According to r2SCAN meta-GGA, La3Rh7Ir2 (R-3m, no. 166) has an electrons per atom (filled shells, La 5d) of 2.2, a band centre from the Fermi level (filled shells, La 5d) of -2.52 eV, an electrons per atom (filled shells, La 4f) of 0.2, a band centre from the Fermi level (filled shells, La 4f) of -1.68 eV, an electrons per atom (filled shells, Rh 4d) of 8.2 and a band centre from the Fermi level (filled shells, Rh 4d) of -2.46 eV.
According to r2SCAN meta-GGA, NH4CsF2 (Pnma, no. 62) has an electrons per atom (filled shells, F 2p) of 5.8 and a band centre from the valence band top (filled shells, F 2p) of -0.45 eV.
At the r2SCAN meta-GGA level, Tl2CdP2O7 (C2/c, no. 15) shows an electrons per atom (filled shells, Tl 6s) of 1.9, a band centre from the valence band top (filled shells, Tl 6s) of -2.33 eV, an electrons per atom (filled shells, Tl 6p) of 0.5, a band centre from the valence band top (filled shells, Tl 6p) of -3.16 eV, an electrons per atom (filled shells, Cd 4d) of 10 and a band centre from the valence band top (filled shells, Cd 4d) of -6.14 eV.
At the r2SCAN meta-GGA level, Ti4CuInC2 (P-6m2, no. 187) shows an electrons per atom (filled shells, Ti 3d) of 2.8, a band centre from the Fermi level (filled shells, Ti 3d) of -2.30 eV, an electrons per atom (filled shells, Cu 3d) of 9.7, a band centre from the Fermi level (filled shells, Cu 3d) of -3.09 eV, an electrons per atom (filled shells, In 5s) of 1.2 and a band centre from the Fermi level (filled shells, In 5s) of -5.55 eV.
According to r2SCAN meta-GGA, Rh2TeO6 (P42/mnm) has an electrons per atom (filled shells, Rh 4d) of 7.2, a band centre from the valence band top (filled shells, Rh 4d) of -2.87 eV, an electrons per atom (filled shells, Te 5s) of 0.8, a band centre from the valence band top (filled shells, Te 5s) of -11.53 eV, an electrons per atom (filled shells, Te 5p) of 1.3 and a band centre from the valence band top (filled shells, Te 5p) of -7.68 eV.
According to r2SCAN meta-GGA, K2RaIrO4 (I-4m2) has an electrons per atom (filled shells, K 3p) of 5.9, a band centre from the valence band top (filled shells, K 3p) of -13.51 eV, an electrons per atom (filled shells, Ir 5d) of 6.6, a band centre from the valence band top (filled shells, Ir 5d) of -3.86 eV, an electrons per atom (filled shells, O 2p) of 5.1 and a band centre from the valence band top (filled shells, O 2p) of -3.04 eV.
According to r2SCAN meta-GGA, FeNiB (Pnma, no. 62) has an electrons per atom (filled shells, Fe 3d) of 6.6, a band centre from the Fermi level (filled shells, Fe 3d) of -3.27 eV, an electrons per atom (filled shells, Ni 3d) of 8.7, a band centre from the Fermi level (filled shells, Ni 3d) of -3.01 eV, an electrons per atom (filled shells, B 2p) of 2.9 and a band centre from the Fermi level (filled shells, B 2p) of -4.70 eV.
According to r2SCAN+rVV10, Ba2Ag2TeSe2 (C2/m, no. 12) has an electrons per atom (filled shells, Ag 4d) of 9.9, a band centre from the valence band top (filled shells, Ag 4d) of -3.66 eV, an electrons per atom (filled shells, Ba 5p) of 6.0, a band centre from the valence band top (filled shells, Ba 5p) of -12.64 eV, an electrons per atom (filled shells, Te 5s) of 1.8 and a band centre from the valence band top (filled shells, Te 5s) of -9.97 eV.
According to r2SCAN+rVV10, LiGaHfCl6 (P-31c) has an electrons per atom (filled shells, Ga 4s) of 1.9, a band centre from the valence band top (filled shells, Ga 4s) of -2.58 eV, an electrons per atom (filled shells, Ga 4p) of 0.8, an electrons per atom (filled shells, Hf 5d) of 2.4, an electrons per atom (filled shells, Cl 3p) of 5.4 and a band centre from the valence band top (filled shells, Cl 3p) of -2.89 eV.
At the r2SCAN meta-GGA level, ScMoC2 (P63/mmc) shows an electrons per atom (filled shells, Sc 3d) of 1.9, an electrons per atom (filled shells, Mo 4d) of 4.9, an electrons per atom (filled shells, C 2p) of 3.2 and a band centre from the Fermi level (filled shells, C 2p) of -3.23 eV.
According to r2SCAN meta-GGA, La4Pd2Au5 (P2/m, no. 10) has an electrons per atom (filled shells, Au 5d) of 9.6 and a band centre from the Fermi level (filled shells, Au 5d) of -4.87 eV.
At the r2SCAN+rVV10 level, Hf3Te4 (P63/m) shows an electrons per atom (filled shells, Hf 5d) of 3.2, a band centre from the Fermi level (filled shells, Hf 5d) of -2.89 eV, an electrons per atom (filled shells, Te 5s) of 1.7, a band centre from the Fermi level (filled shells, Te 5s) of -12.23 eV, an electrons per atom (filled shells, Te 5p) of 4.3 and a band centre from the Fermi level (filled shells, Te 5p) of -3.91 eV.
According to r2SCAN+rVV10, C16H12Cl3NO3 (P-1) has an electrons per atom (filled shells, N 2p) of 3.4, a band centre from the valence band top (filled shells, N 2p) of -6.18 eV, an electrons per atom (filled shells, Cl 3p) of 5.0 and a band centre from the valence band top (filled shells, Cl 3p) of -3.14 eV.
According to r2SCAN meta-GGA, ScMg4Zn7 (P3m1, no. 156) has an electrons per atom (filled shells, Sc 3d) of 2.3, a band centre from the Fermi level (filled shells, Sc 3d) of -1.69 eV, an electrons per atom (filled shells, Zn 3d) of 10 and a band centre from the Fermi level (filled shells, Zn 3d) of -7.76 eV.
According to r2SCAN meta-GGA, YVRu2 (P4/mmm) has an electrons per atom (filled shells, Y 4d) of 2.2, a band centre from the Fermi level (filled shells, Y 4d) of -2.33 eV, an electrons per atom (filled shells, V 3d) of 3.7, a band centre from the Fermi level (filled shells, V 3d) of -2.73 eV, an electrons per atom (filled shells, Ru 4d) of 7.4 and a band centre from the Fermi level (filled shells, Ru 4d) of -2.66 eV.
According to r2SCAN meta-GGA, Ba2PdZnAl6 (R-3m) has an electrons per atom (filled shells, Al 3p) of 2.5 and a band centre from the Fermi level (filled shells, Al 3p) of -3.09 eV.
According to r2SCAN meta-GGA, LaRh2SbAs (P4/nmm, no. 129) has an electrons per atom (filled shells, As 4p) of 3.4 and a band centre from the Fermi level (filled shells, As 4p) of -4.04 eV.
According to r2SCAN+rVV10, SrLa2Se3 (Immm, no. 71) has an electrons per atom (filled shells, La 5d) of 2.2, an electrons per atom (filled shells, La 4f) of 0.2, a band centre from the Fermi level (filled shells, La 4f) of -2.59 eV, an electrons per atom (filled shells, Se 4p) of 4.7 and a band centre from the Fermi level (filled shells, Se 4p) of -4.33 eV.
At the r2SCAN meta-GGA level, RbEuBeF6 (P2_1/m, no. 11) shows an electrons per atom (filled shells, F 2p) of 5.6 and a band centre from the valence band top (filled shells, F 2p) of -2.49 eV.
At the r2SCAN meta-GGA level, Na4MnPu3S8 (R-3m, no. 166) shows an electrons per atom (filled shells, Mn 3d) of 5.3, a band centre from the Fermi level (filled shells, Mn 3d) of -3.03 eV, an electrons per atom (filled shells, Pu 6d) of 2.2, an electrons per atom (filled shells, Pu 5f) of 5.2, a band centre from the Fermi level (filled shells, Pu 5f) of -1.32 eV and an electrons per atom (filled shells, S 3p) of 4.8.
According to r2SCAN meta-GGA, LaCu2InO4 (P-3m1, no. 164) has an electrons per atom (filled shells, La 5d) of 1.2, a band centre from the valence band top (filled shells, La 5d) of -3.49 eV, an electrons per atom (filled shells, La 4f) of 0.3, a band centre from the valence band top (filled shells, La 4f) of -2.45 eV, an electrons per atom (filled shells, Cu 3d) of 9.6 and a band centre from the valence band top (filled shells, Cu 3d) of -0.99 eV.
According to r2SCAN meta-GGA, MnAlCr2Se6 (R3, no. 146) has an electrons per atom (filled shells, Mn 3d) of 5.3, a band centre from the Fermi level (filled shells, Mn 3d) of -3.52 eV, an electrons per atom (filled shells, Al 3p) of 1.8, an electrons per atom (filled shells, Cr 3d) of 4.7, a band centre from the Fermi level (filled shells, Cr 3d) of -2.51 eV and an electrons per atom (filled shells, Se 4p) of 4.6.
At the r2SCAN meta-GGA level, Ca6Sb2ON (Fm-3m, no. 225) shows an electrons per atom (filled shells, N 2p) of 4.9 and a band centre from the Fermi level (filled shells, N 2p) of -3.54 eV.
At the r2SCAN+rVV10 level, RbPdAsS4 (I4/mcm, no. 140) shows an electrons per atom (filled shells, As 4p) of 2.7, an electrons per atom (filled shells, S 3p) of 4.6 and a band centre from the valence band top (filled shells, S 3p) of -2.60 eV.